Calculated properties

r2SCAN meta-GGA gives MnP-type IrSi in Pnma a compression modulus of 228 GPa.
r2SCAN meta-GGA predicts that ordered SrAg$_{2}$Sn$_{0.5}$Ge$_{1.5}$ in P-4m2 has a reflectance dip wavelength of 490 nm and a reflectivity at the dip wavelength of 32 %.
a learned potential gives amorphous Si$_{0.76}$Ta$_{0.17}$Y$_{0.07}$O$_{2.05}$ a mass density (ρ) of 3.205 g/cm^3, a number of atoms per unit volume of 64.581 atoms/nm³ and an average cation CN of 4.332.
HSE06 hybrid DFT predicts that Na3Sr2MoO6 in C2/m has a computed min. direct gap of 1.82 eV.
DFT (PBEsol) gives NbZnIn$_{2}$ in P4/mmm a formation energy of 0.05 eV per atom.
r2SCAN meta-GGA predicts that MgZn$_{2}$S$_{3}$ in Imm2 (remark: signs depend on the cell's orientation) has a SHG tensor component d$_{31}$ of -6.16 pm/V, a SHG tensor component d$_{32}$ of 5.76 pm/V and a SHG tensor component d$_{33}$ of -0.47 pm/V.
r2SCAN with HSE06 band edges predicts that a Mg atom occupying a Cu lattice site in Cu$_{2}$SiSe$_{3}$ in Cc (4a site, fractional coordinates 0, 0.09, 0, growth limit where the defect forms most readily) has a defect formation energy of the +1 charge state for E$_{F}$ at the valence band edge of 0.25 eV, a defect formation energy of the 0 charge state for E$_{F}$ at the valence band edge of 1.64 eV and a defect formation energy of the -1 charge state for E$_{F}$ at the valence band edge of 3.26 eV.
r2SCAN+SOC predicts that Fr$_{3}$Hg$_{2}$F$_{7}$ in I4/mmm has a spin splitting ΔE$_{VB}$ of 0.00 meV, a valence-band spin-splitting coefficient α of 0.00 eV Å, a conduction-electron spin splitting of 0.00 meV and a conduction-band spin-splitting constant α of 0.00 eV Å.